DFT results

Within r²SCAN, AlPt (R3̄m, no. 166) is found to have a conventional cell volume (hexagonal axes, Z = 3) of 88.72 Å³.
Mo₂WGe₆ (Immm, no. 71) was studied in r²SCAN, where its conventional cell volume (Z = 2) equals 270.8 Å³.
Within r²SCAN, Al₆Be₈Mg₃Si₂N₁₆ (P3̄m1, no. 164) is found to have a conventional cell volume (Z = 1) of 312.6 Å³.
Within PBE+D3(BJ), GaAlNSb (Pmm2) is found to have a conventional cell volume of 73.78 Å³ and a number of atoms in the cell of 4.
Within r2SCAN+rVV10, La (I4/mmm) is found to have a conventional cell volume of 72.52 Å³ and a number of atoms in the cell of 2.
Within HSE06, Ta5Mo3 (P4/mmm) is found to have a conventional cell volume (Z = 1) of 135.2 Å³ and a volume per atom of 16.90 Å³.
Al₂BPAs₂ (P3m1, no. 156) was studied in PBEsol, where its conventional cell volume (Z = 1) equals 114.1 Å³.
RhGe2 (Fm-3m) was studied in r²SCAN, where its conventional cell volume (12 atoms) equals 203.9 Å³ and its volume per atom equals 17.00 Å³.
Within optB86b-vdW, ordered WNbGe₀.₅Si₃.₅ (P4mm, no. 99) is found to have a conventional cell volume of 172.9 Å³, a number of atoms in the cell of 12 and a volume per atom of 14.41 Å³.
Within HSE06+D3(BJ), ordered SnS₁.₅Te₀.₂₅Se₀.₂₅ (P1, no. 1) is found to have a conventional cell volume (12 atoms) of 285.3 Å³ and a volume per atom of 23.78 Å³.
Within PBEsol, TlLiNa₂I₄ (Cmmm, no. 65) is found to have a conventional cell volume of 527.6 Å³ and a number of atoms in the cell of 16.
Within TPSS, ScAlN2 (R-3m) is found to have a conventional cell volume (hexagonal axes) of 119.4 Å³, a number of formula units Z of 3 and a volume per atom of 9.950 Å³.
Co₂Pt₂GeSi₃ (Pm, no. 6) was studied in PBE, where its conventional cell volume equals 111.0 Å³ and its number of formula units Z equals 1.
InHgPSe (R3m, no. 160) was studied in r²SCAN, where its conventional cell volume (hexagonal axes) equals 329.2 Å³ and its number of atoms in the cell equals 12.
Ru2CrSi (Fm-3m) was studied in r²SCAN, where its conventional cell volume equals 203.4 Å³, its number of formula units Z equals 4 and its volume per atom equals 12.71 Å³.
molybdenum phosphide (MoP) (P6₃/mmc, no. 194) was studied in HSE06, where its conventional cell volume (Z = 4) equals 112.8 Å³.
Within HSEsol, Sn₂Au₂Y (P4/nmm, no. 129) is found to have a conventional cell volume of 227.1 Å³ and a number of atoms in the cell of 10.
Within r²SCAN, LaTcGeSi (Cmcm) is found to have a conventional cell volume of 325.0 Å³ and a number of atoms in the cell of 16.
Within r²SCAN, Zr₅Ge₄ (P6₃/mcm, no. 193) is found to have a conventional cell volume (18 atoms) of 343.4 Å³.
Within vdW-DF2, AuIrTi₄ (P4/mmm, no. 123) is found to have a conventional cell volume of 104.1 Å³, a number of atoms in the cell of 6 and a volume per atom of 17.34 Å³.
TaZr₂C₃ (P3̄m1, no. 164) was studied in r²SCAN, where its conventional cell volume equals 74.14 Å³ and its number of atoms in the cell equals 6.
Ba4Li3AgCu4As8 (I-42m) was studied in HSE06, where its conventional cell volume (Z = 2) equals 842.9 Å³.
ThCr2Si2-type Rh₂BaAs₂ was studied in PET-MAD-S 1.6 (machine-learned potential), where its conventional cell volume equals 214.9 Å³ and its number of atoms in the cell equals 10.
Within rev-vdW-DF2, ordered LaTe₀.₂₅Se₀.₇₅At (Cm, no. 8) is found to have a conventional cell volume of 978.0 Å³, a number of atoms in the cell of 24 and a volume per atom of 40.75 Å³.